DFT results

1. K$_{4}$MnCl$_{6}$ (space group Im$\bar{3}$m, no. 229): r2SCAN+U+rVV10 chlorine electric field gradient (EFG) asymmetry parameter 0.00, absolute value of the nuclear quadrupole coupling constant of chlorine 6.85 MHz, highest-frequency Cl NQR line 3.43 MHz